With DFT-r2SCAN, we obtain for BaYMg$_2$Au$_4$ in R$\bar{3}$m, #166 an average Bader volume per Ba atom of 28.6 Å^3, an average Bader volume per Y atom of 15.5 Å^3, an average Bader volume per Mg atom of 7.2 Å^3 and an average Bader volume per Au atom of 33.2 Å^3.
With DFT-r2SCAN, we obtain for a chlorine dopant on an oxygen site (site 1 of 2) in WV$_2$O$_6$ in P4$_2$/mnm, #136 (1 in every 24 substituted) a substitution energy of 3.26 eV.
With vdW-DF3-opt1, we obtain for MgZnPt$_2$O$_6$ in R3, #146 a V/N of 10.6 A^3/atom.
Calculations on Sr$_2$CuO$_2$Cl$_2$ in I4/mmm, #139 with r²SCAN+U yield a formation energy from the elements of -2.41 eV/atom.
Calculations on a CdZn$_2$TeSe$_2$(010) slab in Cc, #9 with r²SCAN+rVV10 yield a surface ionization energy of 5.72 eV.
With DFT-r2SCAN, we obtain for ZnGa8Al2 in P4/mmm an unscreened Drude plasma frequency ħω_p of 8.93 eV, a lowest bare plasma energy over all polarisations of 7.94 eV, a lowest plasmon frequency of 13.87 eV, a quasi-static Q$_{LSPR}$ (−ε$_1$/ε$_2$) at 633 nm of 3.1, an α$_s$ (opaque sample) of 7 % and a light transmittance τ$_v$ of a 10 nm layer of 9 %.
With r²SCAN+rVV10, we obtain for TlV$_3$O$_6$(SeO$_3$)$_2$ in P6$_3$, #173 (calculated at 300 K) a v$_{median}$ of heat carriers along the axis of largest κ of 1.3 km s⁻¹.
With rVV10, we obtain for C5H5ClIAs in P21/m, #11 (remark: doubtful) an effective mass of electrons of 1.73 m_e.
With DFT-r2SCAN, we obtain for Tb$_2$AlGe$_3$ in Pnma, #62 a modulus of rigidity of 44 GPa and an elastic modulus of 111 GPa.
With r²SCAN+U, we obtain for a random solid solution of Sr$_2$V$_{0.5}$Cr$_{0.5}$O$_4$ in I4/mmm, #139 a formation energy from the elements of -2.94 eV/atom.
With r²SCAN with HSE06 band edges, we obtain for interstitial strontium in Sr$_2$Bi$_2$O$_7$ in Imma, #74 (Δμ from equilibrium with the host's decomposition products) (remark: further charges may be stable) a charge-state 0 formation energy (E$_F$ at the VB maximum) of 3.20 eV.
Calculations on Ga3AsSb2 in P-3m1 with DFT-PBEsol (remark: without LO-TO splitting) yield a highest optical phonon frequency at Γ of 151 cm^-1.
Calculations on Mn$_4$GaC$_2$P in P$\bar{6}$m2, #187 with DFT-r2SCAN yield a magnetic moment per atom of 0.00 μ_B/atom.
Calculations on Y2GeSi in P21/m with DFT-r2SCAN yield an Y 4d orbital occupancy per atom of 2.2, a barycentre of the filled part of the Y 4d band referenced to the Fermi energy of -2.14 eV, a Ge 4s orbital occupancy per atom of 1.3, a barycentre of the filled part of the Ge 4s band referenced to the Fermi energy of -8.99 eV, a Ge 4p orbital occupancy per atom of 3.0 and a barycentre of the filled part of the Ge 4p band referenced to the Fermi energy of -2.98 eV.
With DFT-r2SCAN, we obtain for Zn2PN3 in Cmc21 a V/N of 10.4 A^3/atom.
Calculations on a Ti$_2$ReBe(103) slab in P4/mmm, #123 with DFT-r2SCAN yield an electron work function of 4.36 eV.
Calculations on FeNi$_4$ in Immm, #71 (biaxial ε$_∥$ = +1.5%, (100) plane) with PET-OMat-S (machine-learned potential) (remark: without LO-TO splitting) yield a highest optical phonon frequency at Γ of 256 cm^-1.
Calculations on a film of Ag (100) [Fm$\bar{3}$m] on KHgF$_3$ (100) [Pm$\bar{3}$m] with r²SCAN+rVV10 with HSE06 band edges (remark: this method failed a lab check: a barrier's change between two metals on one substrate) yield a Schottky barrier Φ$_n$ of 0.90 eV and a Schottky barrier Φ$_p$ of 1.27 eV.
With r²SCAN with spin–orbit coupling, we obtain for Pt3Si in C2/m (remark: The undoped crystal's own electrons and holes change the coefficient by 10 μV/K or more up to 10²¹ per cm³ at 300 K, up to 10²¹ at 600 K and up to 10²¹ at 900 K, and the second set's often at heavier doping and lower temperature too. Those values hang on the overlap, and on giving electrons and holes the same relaxation time) a Seebeck coefficient S of the undoped material in its most conductive direction at 300 K of 0 μV/K, a Seebeck coefficient S of the undoped material in its most conductive direction at 600 K of 0 μV/K, a Seebeck coefficient S of the undoped material in its most conductive direction at 900 K of -7 μV/K, a S (undoped, second-best conducting axis, 300 K) of 10 μV/K, a S (undoped, second-best conducting axis, 600 K) of 18 μV/K and a S (undoped, second-best conducting axis, 900 K) of 17 μV/K.
Calculations on Ba$_4$CaAl$_5$Sn in P$\bar{6}$m2, #187 with DFT-r2SCAN yield a Sn 5p orbital occupancy per atom of 4.3 and a barycentre of the filled part of the Sn 5p band referenced to the Fermi energy of -1.09 eV.
Calculations on RhSn$_4$ in P3$_1$21, #152 with DFT-r2SCAN yield a N(E$_F$) with SOC of 0.35 per eV per atom.
Calculations on Sr2LaCu4O8 in Cmmm with DFT-r2SCAN yield a plasma frequency ω$_p$ of 2.22 eV, a Fermi-surface rms average of v$_F$ of 4.05 ×10⁵ m/s, an electrical resistivity times electron MFP of 43.4 ×10⁻¹⁶ Ω m², a minimum unscreened plasma frequency of 0.60 eV, a highest plasma frequency ω$_p$ in any direction of 3.72 eV and a product of resistivity and electron mean free path along the most favourable axis of 15.9 ×10⁻¹⁶ Ω m².
Calculations on Ag$_2$BiSbSe$_4$ in I$\bar{4}$m2, #119 with DFT-r2SCAN yield a formation energy from the elements of -0.23 eV/atom.
With DFT-r2SCAN, we obtain for Mg$_8$RuPd$_2$ in Immm, #71 an interband ε$_2$ at 3 eV of 9.5 and an interband ε$_2$ at 5 eV of 4.0.